| formula | symmetry | theory | result |
|---|---|---|---|
| alpha-mercury(I) molybdate | - | r2SCAN+rVV10 | unit-cell volume 450.5 Å³; number of formula units Z 4; volume per atom 16.09 Å³ |
| tetragonal Au$_5$HI$_4$ | I4/mmm | PET-OMAD-S+D3(BJ) (machine-learned potential) | unit-cell volume (20 atoms) 566.9 Å³ |